Simulation summary

compound & symmetry & method & colour CIELAB (L*) & colour CIELAB (a*) & colour CIELAB (b*) & colour CIELAB (C*) \\
\hline
cubic MnPd$_{7}$ & Fm-3m & r2SCAN meta-GGA & 84 & 2 & 5 & 5 \\
orthorhombic TaPd$_{2}$ & Immm & r2SCAN meta-GGA & 76 & 1 & 0.00 & 1 \\
monoclinic Sc$_{2}$RhSi$_{3}$ & Cm & r2SCAN meta-GGA & 78 & 1 & 2 & 3 \\
tetragonal SrMgAuGe$_{2}$ & I-4m2 & r2SCAN meta-GGA & 72 & -2 & -1 & 2 \\
Ba2Zn3In4Al & P-4m2 & r2SCAN meta-GGA & 79 & 2 & -3 & 4 \\
PdPtIn2 & P4/mmm & r2SCAN meta-GGA & 76 & -1 & 3 & 3 \\
NiRuGe4 & I4/mcm & r2SCAN meta-GGA & 73 & 2 & -2 & 3 \\
rhombohedral Zr$_{3}$TaN$_{4}$ & R-3m & r2SCAN meta-GGA & 96 & 0.00 & 6 & 6 \\
TaFeNi2 & P4/mmm & r2SCAN meta-GGA & 82 & -2 & 2 & 3 \\
orthorhombic YAsS & Pnma & r2SCAN meta-GGA & 73 & 2 & 8 & 9 \\
orthorhombic Ti$_{3}$AlB$_{4}$ & Pmmm & r2SCAN meta-GGA & 76 & 2 & 3 & 3 \\
cubic Sc$_{12}$Ni$_{6}$Bi & Im-3 & r2SCAN meta-GGA & 78 & -2 & 4 & 4 \\
cubic Sc$_{2}$CoCu & Fm-3m & r2SCAN meta-GGA & 78 & -4 & 12 & 12 \\
ScHf2B6 & P6/mmm & r2SCAN meta-GGA & 72 & 0.00 & -5 & 5 \\
tetragonal Ca$_{3}$BiTe$_{4}$ & I4/mmm & r2SCAN+rVV10 & 46 & 19 & -17 & 25 \\
tetragonal RuRh$_{6}$Pd & P4/mmm & r2SCAN meta-GGA & 92 & 0.00 & 3 & 3 \\
monoclinic CaY$_{5}$Te$_{6}$ & C2/m & r2SCAN+rVV10 & 47 & 24 & 10 & 26 \\
TiMn2B4 & Immm & r2SCAN meta-GGA & 78 & 1 & 5 & 5 \\
monoclinic Li$_{2}$ZrSnSe$_{4}$ & P2/m & r2SCAN meta-GGA & 62 & 11 & 1 & 11 \\
Ti3Ta3Ir2 & R32 & r2SCAN meta-GGA & 84 & -2 & 0.00 & 2 \\
tetragonal MgHf$_{2}$Pd$_{3}$ & P4/mmm & r2SCAN meta-GGA & 76 & 7 & 23 & 24 \\
tetragonal Pd$_{5}$AgBi & P4/mmm & r2SCAN meta-GGA & 82 & 1 & 3 & 3 \\
Ti3NbB4 & Pm & r2SCAN meta-GGA & 75 & -1 & 1 & 1 \\
RhPd3Zn4 & Pmmm & r2SCAN meta-GGA & 78 & 2 & 3 & 4 \\
monoclinic Mg$_{8}$NiPt$_{2}$ & C2/m & r2SCAN meta-GGA & 88 & -1 & 2 & 2 \\
cubic LaRuP & P2$_{1}$3 & r2SCAN meta-GGA & 79 & 2 & 4 & 5 \\
tetragonal Ag$_{4}$Au$_{4}$Sb & I4/mmm & r2SCAN meta-GGA & 86 & 2 & 5 & 5 \\
monoclinic Y$_{6}$Sb$_{2}$TeSe$_{3}$ & C2/m & r2SCAN+rVV10 & 56 & -1 & -4 & 4 \\
hexagonal Zr$_{4}$SbAs$_{2}$P & P-6m2 & r2SCAN meta-GGA & 75 & 3 & 8 & 8 \\
cubic YPdAuIn & F-43m & r2SCAN meta-GGA & 84 & -3 & 37 & 38 \\
cubic TiCo$_{4}$Ga & F-43m & r2SCAN meta-GGA & 81 & 3 & 2 & 3 \\
tetragonal Ta$_{4}$AlB & P4/mcc & r2SCAN meta-GGA & 79 & -1 & 4 & 4 \\